rev-vdW-DF2 gives trigonal W₂S₃Se (P3m1) a volume of the conventional unit cell of 111.9 Å³, a number of formula units Z of 1 and a volume per atom of 18.65 Å³.
r²SCAN gives monoclinic Pd₂RhTe₄ (palladium rhodium telluride) (C2/m) a volume of the conventional unit cell of 320.7 Å³ and a number of atoms in the cell of 14.
GGA-PBEsol predicts that orthorhombic Al₅PSb₄ (Imm2) has a volume of the conventional unit cell of 545.8 Å³, a number of formula units Z of 2 and a volume per atom of 27.29 Å³.
r²SCAN gives orthorhombic Ca-Pd-Zn compound Ca₂Pd₂Zn (Immm) a volume of the conventional unit cell (10 atoms) of 211.9 Å³ and a volume per atom of 21.19 Å³.
r2SCAN+rVV10 gives Ru(NH3)2(NO)Cl3 (P21/c) a volume of the conventional unit cell (56 atoms) of 706.2 Å³.
SevenNet-l3i5 (machine-learned potential) gives tetragonal BaSrIrO₄ (barium strontium iridium oxide) (I4mm) a volume of the conventional unit cell (Z = 2) of 211.8 Å³.
r²SCAN predicts that Ac5Pd2O12 (C2/m) has a volume of the conventional unit cell (Z = 2) of 633.8 Å³.
r²SCAN gives cubic Gd₃ScO (gadolinium scandium oxide) (Pm3̄m) a volume of the conventional unit cell of 119.1 Å³ and a number of formula units Z of 1.
r²SCAN gives rhombohedral Cd₅Se₂Te₃ (R3m) a volume of the conventional unit cell (hexagonal axes) of 978.1 Å³ and a number of atoms in the cell of 30.
GGA-PBE gives Fe2NiB3 (Cmcm) a volume of the conventional unit cell (Z = 4) of 190.5 Å³.
SOGGA predicts that tetragonal Cu₂HgSnTe₄ (copper mercury tin telluride) (I4̄2m) has a volume of the conventional unit cell of 465.8 Å³, a number of formula units Z of 2 and a volume per atom of 29.11 Å³.
r²SCAN gives tetragonal Ca₂SnBiN (calcium tin bismuth nitride) (P4/mmm) a volume of the conventional unit cell (Z = 1) of 115.2 Å³.
GGA-PBEsol gives rhombohedral TiAlO₃ (titanium aluminum oxide) (R3c) a volume of the conventional unit cell (hexagonal axes) of 284.4 Å³ and a number of atoms in the cell of 30.
HSEsol gives monoclinic LiMg₇Hg₂₃BS₃₂ (Cm) a volume of the conventional unit cell of 3031 Å³, a number of atoms in the cell of 128 and a volume per atom of 23.68 Å³.
r²SCAN predicts that tetragonal SrAgSF (P4/nmm) has a volume of the conventional unit cell (Z = 2) of 150.9 Å³ and a volume per atom of 18.87 Å³.
r²SCAN predicts that trigonal Sc₂NbC₂Se (P3̄m1) has a volume of the conventional unit cell of 84.96 Å³ and a number of formula units Z of 1.